First-principles data

PBEsol gives a lead substitutional on arsenic (PbAs) (site 2 of 2) in As3Cs2 in Fmmm (1-in-18 replacement) (remark: doubtful: the moment doesn't fit the electron count, so bands are partly filled on this k-mesh) a total magnetization of the cell of 0.556 Bohr magnetons and a maximum atom-resolved spin moment of 0.065 Bohr magnetons.
r2SCAN gives a lead substitutional on indium (PbIn) in InO in I4/mmm (x_Pb = 5.56%) (remark: doubtful) a total magnetization of the cell of 0.259 Bohr magnetons and a maximum atom-resolved spin moment of 0.029 Bohr magnetons.
PBEsol gives a neutral native niobium interstitial (Nb(i)) in Br3NbSe in P2/c (40-atom host supercell) a total magnetization of the cell of 0.965 Bohr magnetons and a maximum atom-resolved spin moment of 0.944 Bohr magnetons.
r2SCAN predicts that a zinc substitutional on niobium (ZnNb) in B-Nb2O5 in C2/c (1-in-8 replacement) has a total magnetization of the cell of 3 Bohr magnetons and a maximum atom-resolved spin moment of 1.221 Bohr magnetons.